First-principles data

Task: estimate the r²SCAN+U result for Ba3CoPu2O9 in P-3m1, No. 164.
Answer: heat of formation -2.99 eV/atom